First-principles data

Crystal & Symmetry & Method & Result \\
\hline
Ti3B2C2 & R-3m, rhombohedral & r²SCAN+rVV10 & magnetic moment 0.00 μB/atom \\
Na2ZrS3 & C2/m, monoclinic & r²SCAN & high-frequency dielectric constant ε∞ (r2SCAN) 5.53 \\